First-principles data

r2SCAN+rVV10 gives interstitial Cu in Cd3BeSe4 (space group P-43m) a lattice volume expansion due to a single copper interstitial of 16.6 Å³ and a Cu-induced change in net cell magnetic moment (one atom added) of 0.00 Bohr magnetons.